Computed values

Within r2SCAN+rVV10, SnGeOF2 in C2/m, No. 12 is found to have a shear modulus of 14.4 GPa, a Young's modulus of 35.2 GPa, a Poisson ratio of 0.22, a density of 4.78 g/cm³, a hydrostatic bulk modulus of 19.2 GPa and a universal anisotropy index of 1.1.